formula  symmetry  system  method  remark  calculated band gap Eg [eV]  measured
beta-SiC  -  -  HSE06 hybrid DFT  -  2.2  band gap 2.36 eV (3C, 298 K)
Pm5Co2O12  No. 12  -  HSE06 hybrid DFT  4f levels left out  0.6  -
La2GeBr2  P-3m1  +2.25% shear strain between [1-100] and [11-20]  HSE06+D3  -  0.7  -
MgBeSi2As4  No. 82  -2% equibiaxial strain in (001)  MN15  -  3.0  -
VCo5Al4  P4/mmm  -  r2SCAN meta-GGA  -  0.0  -
Ta2WMn5Al  No. 74  -  r2SCAN meta-GGA  -  0.0  -
ZrPdSi  No. 216  -  DFT-LDA  -  0.8  -
FeCl2·2H2O  No. 12  -  r2SCAN+U+rVV10  -  3.4  -
CaMnC  P4/nmm  -  r2SCAN+rVV10  -  0.0  -
α-CsReO4  I41/amd  -  HSE06@PBE  -  5.9  -
HfZr2Ga2  No. 127  -  r2SCAN meta-GGA  -  0.0  -
RbCrSnS4  No. 6  -  HSE06 hybrid DFT  -  2.0  -
B3PAsSb  No. 156  -  TASK  -  0.8  -
KHgTlSe  No. 216  -  r2SCAN+rVV10  -  1.5  -
CaBi2O6(11-20) slab  No. 162  11.1 Å slab  HISS  -  3.1  -
Cu2ICl  P-4m2  -  r2SCAN meta-GGA  -  1.2  -
Ba3S2  R-3m  -  HSE06 hybrid DFT  -  0.0  -
V2Se3  R-3c  -  WC  -  0.0  -
Ga3Al3P2Sb4  No. 156  -  HSE06 hybrid DFT  -  0.0  -
C13H13ClFNO6  No. 4  -  HSE06 hybrid DFT  -  3.9  -
Sr2Ir3AgSn4  No. 115  -  r2SCAN meta-GGA  -  0.0  -
HgAu2F8  P4/mcc  -  HSE06 hybrid DFT  -  3.6  -
Mn3CdO4  Pmmm  -  r2SCAN+rVV10  not the ground state  0.0  -
SrMgCd2Zn2  P-3m1  -  HSE03  -  0.0  -